DFT results

Formula & Symmetry & Functional & Unit cell volume (20 atoms) [Å³] \\
\hline
ordered In0.2Ga0.8Sb & No. 119 & revPBE+D3(BJ) & 594.4 \\